First-principles data

With r2SCAN, we obtain for platinum tin germanide (Pt3Sn5Ge) [I-4m2] a unit-cell volume of 394.9 Å³, a number of atoms in the cell of 18 and a volume per atom of 21.94 Å³. Calculations on La2Pd4GaGe3 [P4mm] with r2SCAN yield a unit-cell volume of 195.4 Å³ and a number of atoms in the cell of 10. Calculations on tantalum vanadium sulfide (Ta3VS10) [P4mm] with PBE yield a unit-cell volume of 466.6 Å³ and a number of formula units Z of 1. With LDA, we obtain for HfZrGe2O8 [I-4] a unit-cell volume (24 atoms) of 243.1 Å³. With AM05, we obtain for cesium indium chloride (CsInCl3) [Fm-3m] a unit-cell volume (40 atoms) of 1347 Å³. With r2SCAN, we obtain for Se6S2 [Fddd] a unit-cell volume (128 atoms) of 4128 Å³. Calculations on yttrium platinum sulfide (Y2PtS) [R-3m] with r2SCAN yield a unit-cell volume (hexagonal axes) of 276.5 Å³, a number of formula units Z of 3 and a volume per atom of 23.04 Å³. With PET-OMAD-S (machine-learned potential), we obtain for intermetallic InPbBi [Cm] a unit-cell volume of 358.3 Å³, a number of atoms in the cell of 12 and a volume per atom of 29.86 Å³.